Computed values

| crystal | space group | system | method | remark | absolute Seebeck coefficient S(T = 300 K) at doping level N = 1e+18 cm⁻³ [uV/K] | absolute Seebeck coefficient S(T = 300 K) at doping level N = 1e+19 cm⁻³ [uV/K] | absolute Seebeck coefficient S(T = 300 K) at doping level N = 1e+20 cm⁻³ [uV/K] | absolute Seebeck coefficient S(T = 300 K) at doping level N = 1e+21 cm⁻³ [uV/K] |
|---|---|---|---|---|---|---|---|---|
| Mg₂CdZn₂Se₅ | Imm2 | p-type transport | r2SCAN with spin–orbit coupling | - | 503 | 306 | 119 | 36 |
| Mg3TeSe2 | Cc | holes | r2SCAN with spin–orbit coupling | - | 591 | 395 | 215 | 74 |
| MgZrN₂ | Pnma | n-type conduction | HSE06 with spin–orbit coupling | - | -494 | -299 | -122 | -31 |
| LiIrSn₄ | I4/mcm | n-type conduction | r2SCAN with spin–orbit coupling | The undoped crystal's own electrons and holes change the coefficient by 10 μV/K or more up to 10²¹ per cm³ at 300 K, up to 10²¹ at 600 K and up to 10²¹ at 900 K, and the second set's often at heavier doping and lower temperature too. Those values hang on the overlap, and on giving electrons and holes the same relaxation time. HSE06 gives these bands no gap | -21 | -21 | -26 | -26 |
| PtSe₄ | P2₁/c | n-type conduction | r2SCAN with spin–orbit coupling | The undoped crystal's own electrons and holes change the coefficient by 10 μV/K or more up to 10²¹ per cm³ at 300 K, up to 10²¹ at 600 K and up to 10²¹ at 900 K, and the second set's often at heavier doping and lower temperature too. Those values hang on the overlap, and on giving electrons and holes the same relaxation time. r2SCAN can close a real gap. HSE06 gives these bands no gap | -11 | -11 | -13 | -22 |
| BaPd(SeO3)2 | C2/c | holes | HSE06 with spin–orbit coupling | - | 569 | 371 | 183 | 58 |
| TlIO₃ | R3m | p-type transport | HSE06 with spin–orbit coupling | - | 532 | 334 | 148 | 68 |
| plattnerite (PbO₂) | - | p-type transport | r2SCAN with spin–orbit coupling | The undoped crystal's own electrons and holes change the coefficient by 10 μV/K or more up to 10²⁰ per cm³ at 300 K, up to 10²¹ at 600 K and up to 10²¹ at 900 K, and the second set's often at heavier doping and lower temperature too. Those values, of which some even have their sign reversed, hang on the overlap, and on giving electrons and holes the same relaxation time. r2SCAN can close a real gap | -24 | -19 | 26 | 80 |
| Sr-åkermanite (Sr₂MgSi₂O₇) | - | p-type transport | r2SCAN with spin–orbit coupling | - | 759 | 561 | 364 | 171 |
| Mg₃TeO₆ | R3̄ | p-type transport | HSE06 with spin–orbit coupling | The holes are so heavy that they may hop rather than move in bands, which the calculation assumes | 774 | 576 | 378 | 183 |
| scheelite-type AgTcO₄ | I4₁/a | n-type conduction | r2SCAN with spin–orbit coupling | - | -586 | -389 | -202 | -55 |
| MgCN₂ | R3̄m | p-type transport | r2SCAN with spin–orbit coupling | - | 646 | 448 | 254 | 92 |
| Ca₅Al₂P₆ | Pbam | p-type transport | r2SCAN with spin–orbit coupling | The undoped crystal's own electrons and holes change the coefficient by 10 μV/K or more up to 10¹⁹ per cm³ at 900 K, and the second set's often at heavier doping and lower temperature too. Those values hang on the gap, and on giving electrons and holes the same relaxation time. r2SCAN usually makes a gap too narrow. HSE06 gives these bands a gap of 1.19 eV | 585 | 387 | 190 | 15 |
| β-PtO2 | Pnnm | holes | HSE06 with spin–orbit coupling | - | 730 | 532 | 337 | 160 |
| RbBiF₆ | R3̄ | n-type conduction | HSE06 with spin–orbit coupling | - | -509 | -313 | -136 | -35 |
| YbZnPb | P6₃mc | n-type conduction | r2SCAN with spin–orbit coupling | The undoped crystal's own electrons and holes change the coefficient by 10 μV/K or more up to 10²¹ per cm³ at 300 K, up to 10²¹ at 600 K and up to 10²¹ at 900 K, and the second set's often at heavier doping and lower temperature too. Those values hang on the overlap, and on giving electrons and holes the same relaxation time. r2SCAN can close a real gap | -57 | -57 | -56 | -42 |
| Bi₂MgSnO₆ | R3 | p-type transport | HSE06 with spin–orbit coupling | - | 722 | 524 | 326 | 138 |
| CdBeSe2 | Cm | holes | r2SCAN with spin–orbit coupling | - | 462 | 270 | 115 | 35 |
| NbIrSn | F4̄3m | n-type conduction | HSE06 with spin–orbit coupling | - | -437 | -244 | -88 | -28 |
| TlNdS₂ | R3̄m | n-type conduction | HSE06 | - | -625 | -428 | -236 | -79 |
| ZnGaPS | R3m | p-type transport | HSE06 with spin–orbit coupling | - | 463 | 277 | 131 | 40 |
| HfTi₂Ni₃PdAs₄ | Pm | n-type conduction | r2SCAN with spin–orbit coupling | The undoped crystal's own electrons and holes change the coefficient by 10 μV/K or more up to 10²¹ per cm³ at 300 K, up to 10²¹ at 600 K and up to 10²¹ at 900 K, and the second set's often at heavier doping and lower temperature too. Those values hang on the overlap, and on giving electrons and holes the same relaxation time. r2SCAN can close a real gap. HSE06 gives these bands no gap | -14 | -16 | -26 | -65 |
| SrAl₂O(BO₃)₂ | R3̄c | p-type transport | HSE06 with spin–orbit coupling | The holes are so heavy that they may hop rather than move in bands, which the calculation assumes | 790 | 592 | 394 | 200 |
| Sr(OH)Cl·4H₂O | P1̄ | p-type transport | r2SCAN with spin–orbit coupling | The holes are so heavy that they may hop rather than move in bands, which the calculation assumes | 774 | 575 | 376 | 172 |